First-principles data

ZnO, neutral O vacancy, wurtzite, neutral charge state by DFT-HSE06 (remark: this method missed its lab check) → formation energy (against half a free O2 molecule) 3.93 eV
amorphous Al3O3N, F on N's site, mean over sites, Fermi level at the valence band's top, against F2 molecules and N2 molecules by DFT-HSE06 (remark: this method failed its lab check in oxides; a learned potential made the glass; the carrier often lies away from the defect) → formation energy (charge -1) 4.43 eV
NaF, neutral F vacancy, rock-salt, neutral charge state, unpaired electrons: 1 by CCSD(T) embedded in RPA+ (remark: not checked against measurements) → formation energy (against half a free F2 molecule) 7.17 eV